compound	space group	functional	result
Rb2GdIrO6	Fm-3m	DFT (r2SCAN)	⟨q_Bader⟩(Rb) 0.85 e; ⟨q_Bader⟩(Gd) 2.17 e; ⟨q_Bader⟩(Ir) 2.46 e; ⟨q_Bader⟩(O) -1.05 e
La3P2S	Immm	r²SCAN+rVV10	⟨q_Bader⟩(La) 1.68 e; ⟨q_Bader⟩(P) -1.79 e; ⟨q_Bader⟩(S) -1.45 e
YRhPtSi2	P4/nmm	DFT (r2SCAN)	⟨q_Bader⟩(Y) 1.81 e; ⟨q_Bader⟩(Rh) -1.06 e; ⟨q_Bader⟩(Pt) -2.36 e; ⟨q_Bader⟩(Si) 0.81 e
Ga2Co7Sc3	R-3m	DFT (r2SCAN)	⟨q_Bader⟩(Sc) 1.54 e; ⟨q_Bader⟩(Co) -0.60 e; ⟨q_Bader⟩(Ga) -0.21 e